Computed values

## MgPd9Ga2 [P4/mmm]
r2SCAN results
plasma frequency ω_p: 4.44 eV
Fermi-surface rms average of v_F: 3.58 ×10⁵ m/s
ρλ: 10.3 ×10⁻¹⁶ Ω m²
plasma frequency along the direction where it is lowest: 4.07 eV
ħω_p (max): 4.62 eV
best-axis ρλ: 9.75 ×10⁻¹⁶ Ω m²

## tetragonal LaZn11 [I4_1/amd]
r2SCAN results
plasma frequency ω_p: 3.54 eV
Fermi-surface rms average of v_F: 5.36 ×10⁵ m/s
ρλ: 23.8 ×10⁻¹⁶ Ω m²
plasma frequency along the direction where it is lowest: 3.34 eV
ħω_p (max): 3.91 eV
best-axis ρλ: 21.1 ×10⁻¹⁶ Ω m²

## orthorhombic Nb3Pt2Rh3 [Pmmm]
r2SCAN results
plasma frequency ω_p: 4.52 eV
Fermi-surface rms average of v_F: 4.64 ×10⁵ m/s
ρλ: 12.3 ×10⁻¹⁶ Ω m²
plasma frequency along the direction where it is lowest: 3.39 eV
ħω_p (max): 5.23 eV
best-axis ρλ: 8.99 ×10⁻¹⁶ Ω m²

## La2IrPdZn [P4/nmm]
r2SCAN results
plasma frequency ω_p: 3.29 eV
Fermi-surface rms average of v_F: 4.56 ×10⁵ m/s
ρλ: 23.8 ×10⁻¹⁶ Ω m²
plasma frequency along the direction where it is lowest: 1.67 eV
ħω_p (max): 3.85 eV
best-axis ρλ: 18.6 ×10⁻¹⁶ Ω m²

## hexagonal BiCaPt [P6_3mc]
r2SCAN results
plasma frequency ω_p: 4.02 eV
Fermi-surface rms average of v_F: 4.63 ×10⁵ m/s
ρλ: 15.6 ×10⁻¹⁶ Ω m²
plasma frequency along the direction where it is lowest: 3.75 eV
ħω_p (max): 4.51 eV
best-axis ρλ: 12.9 ×10⁻¹⁶ Ω m²

## monoclinic Ca3Cu2Mg [C2/m]
r2SCAN results
plasma frequency ω_p: 3.54 eV
Fermi-surface rms average of v_F: 4.63 ×10⁵ m/s
ρλ: 19.6 ×10⁻¹⁶ Ω m²
plasma frequency along the direction where it is lowest: 3.22 eV
ħω_p (max): 3.81 eV
best-axis ρλ: 17.9 ×10⁻¹⁶ Ω m²

## tetragonal In2PdRu [P4/mmm]
r2SCAN results
plasma frequency ω_p: 5.05 eV
Fermi-surface rms average of v_F: 8.29 ×10⁵ m/s
ρλ: 16.3 ×10⁻¹⁶ Ω m²
plasma frequency along the direction where it is lowest: 4.22 eV
ħω_p (max): 5.42 eV
best-axis ρλ: 13.9 ×10⁻¹⁶ Ω m²

## Y6RuRh5 [Cmmm]
r2SCAN results
plasma frequency ω_p: 4.40 eV
Fermi-surface rms average of v_F: 6.28 ×10⁵ m/s
ρλ: 17.1 ×10⁻¹⁶ Ω m²
plasma frequency along the direction where it is lowest: 4.35 eV
ħω_p (max): 4.43 eV
best-axis ρλ: 16.6 ×10⁻¹⁶ Ω m²

## monoclinic ScZr2 [C2/m]
r2SCAN results
plasma frequency ω_p: 2.60 eV
Fermi-surface rms average of v_F: 2.68 ×10⁵ m/s
ρλ: 20.8 ×10⁻¹⁶ Ω m²
plasma frequency along the direction where it is lowest: 2.07 eV
ħω_p (max): 3.02 eV
best-axis ρλ: 15.8 ×10⁻¹⁶ Ω m²

## Y6Sb5Se [C2/m]
r²SCAN+rVV10 results
plasma frequency ω_p: 3.04 eV
Fermi-surface rms average of v_F: 7.33 ×10⁵ m/s
ρλ: 39.4 ×10⁻¹⁶ Ω m²
plasma frequency along the direction where it is lowest: 2.97 eV
ħω_p (max): 3.15 eV
best-axis ρλ: 36.6 ×10⁻¹⁶ Ω m²

## orthorhombic Cu5Ga7Mg [Imm2]
r2SCAN results
plasma frequency ω_p: 5.46 eV
Fermi-surface rms average of v_F: 8.43 ×10⁵ m/s
ρλ: 14.8 ×10⁻¹⁶ Ω m²
plasma frequency along the direction where it is lowest: 4.68 eV
ħω_p (max): 5.82 eV
best-axis ρλ: 13.1 ×10⁻¹⁶ Ω m²

## monoclinic Ge2IrLa4 [C2/m]
r2SCAN results
plasma frequency ω_p: 2.46 eV
Fermi-surface rms average of v_F: 2.74 ×10⁵ m/s
ρλ: 24.1 ×10⁻¹⁶ Ω m²
plasma frequency along the direction where it is lowest: 2.28 eV
ħω_p (max): 2.67 eV
best-axis ρλ: 20.6 ×10⁻¹⁶ Ω m²